B3Cd4O10Y in Cm
functional: BLYP
conventional cell volume: 459.0 Å³
number of formula units Z: 2
volume per atom: 12.75 Å³

Al4CoPt2Ru2 in I4/mmm
functional: r2SCAN
conventional cell volume: 239.6 Å³
number of formula units Z: 2

sodium bismuth fluoride in R-3m
functional: PBEsol+D3(BJ)
conventional cell volume (hexagonal axes, 18 atoms): 264.7 Å³

MoN3Ta2 in P-6m2
functional: SevenNet-l3i5 (machine-learned potential)
conventional cell volume: 64.08 Å³
number of formula units Z: 1

Magnéli phase O9V5
functional: r2SCAN
conventional cell volume (28 atoms): 279.2 Å³

NaP15Si9W4 in P-3m1
functional: r2SCAN+rVV10
conventional cell volume: 1140 Å³
number of atoms in the cell: 58

HfNTa in P4/nmm
functional: r2SCAN
conventional cell volume (Z = 2): 84.24 Å³
volume per atom: 14.04 Å³

Ga2O6Sr3 in P21/c
functional: HSE06
conventional cell volume: 381.5 Å³
number of formula units Z: 2
volume per atom: 17.34 Å³

Be(BF4)2 in P4/ncc
functional: r2SCAN
conventional cell volume: 548.7 Å³
number of atoms in the cell: 44

InAl2GaP3As in Pm
functional: r2SCAN
conventional cell volume: 177.9 Å³
number of formula units Z: 1

AlMg2Y3 in P-3m1
functional: PBEsol
conventional cell volume (6 atoms): 150.1 Å³

Ga4N6ScY in P3m1
functional: PBEsol
conventional cell volume: 154.0 Å³
number of atoms in the cell: 12
volume per atom: 12.83 Å³